{"compound": "ordered In₀.₂Ga₀.₈P₀.₄Sb₀.₆", "space_group": "Imm2", "method": "r2SCAN", "cell volume (20 atoms) [Å³]": 525.1}
{"compound": "SnMo3S2Se6", "space_group": "P-6m2", "method": "GFN1-xTB (tight binding)", "remark": "doubtful: it relaxed to a cell whose proportions differ from the given one's by over 8%", "cell volume [Å³]": 231.0, "number of formula units Z": 1}
{"compound": "diamond-cubic Ge", "space_group": "Fd-3m", "method": "MACE-MPA-0 (machine-learned potential)", "cell volume (8 atoms) [Å³]": 187.1, "volume per atom [Å³]": 23.38}
{"compound": "ScOBr", "space_group": "C2/m", "method": "vdW-DF2", "cell volume [Å³]": 511.7, "number of atoms in the cell": 24}
{"compound": "InCuAg₂", "space_group": "P3m1", "method": "rev-vdW-DF2", "cell volume [Å³]": 71.58, "number of formula units Z": 1, "volume per atom [Å³]": 17.90}
{"compound": "RhFeBaP₂", "space_group": "I4̄m2", "method": "PET-OMat-S (machine-learned potential)", "cell volume [Å³]": 192.4, "number of formula units Z": 2}
{"compound": "NiTa", "space_group": "P4/mmm", "method": "MS0", "cell volume [Å³]": 27.46, "number of atoms in the cell": 2, "volume per atom [Å³]": 13.73}
{"compound": "In₄MgTe₄", "space_group": "R3̄m", "method": "PBEsol", "cell volume (hexagonal axes) [Å³]": 2391, "number of atoms in the cell": 81}
{"compound": "AlScYN₃", "space_group": "Cm", "method": "PBEsol", "cell volume (24 atoms) [Å³]": 277.0, "volume per atom [Å³]": 11.54}
{"compound": "PtSSe", "space_group": "P3m1", "method": "BEEF-vdW", "remark": "doubtful: it relaxed to a cell whose proportions differ from the given one's by over 8%", "cell volume (3 atoms) [Å³]": 68.74}
{"compound": "C15 Zn₂Zr", "method": "PBEsol", "cell volume (Z = 8) [Å³]": 385.5, "volume per atom [Å³]": 16.06}
{"compound": "Cd₂Tl₂Te₃", "space_group": "Imm2", "method": "r2SCAN", "cell volume [Å³]": 474.7, "number of formula units Z": 2}